1. ordered GaP₀.₅As₀.₅ (Cm): LDA theoretical bandgap energy 0.90 eV; vs experiment: GaP0.5As0.5 (alloy, F-43m): band gap 2.05 eV
2. tetragonal MoSi₂ (101) on orthorhombic LaAsTe (001): r²SCAN+rVV10 with HSE06 band edges (remark: this method failed a lab check: a barrier's change between two metals on one substrate) electron injection barrier 0.03 eV
3. Ti₂NiZn₅ (1 0 0) (I4/mmm), 5.7 Å thin film: PBEsol ⟨d_NN⟩ 2.547 Å, film thickness (nucleus to nucleus) 3.996 Å, minimum distance between any two atoms 2.442 Å
4. D022 TiAl3 (I4/mmm): BEEF-vdW heat of formation -0.41 eV atom⁻¹; vs experiment: formation enthalpy -142.3 kJ/mol, or -0.3687 eV/atom (γ)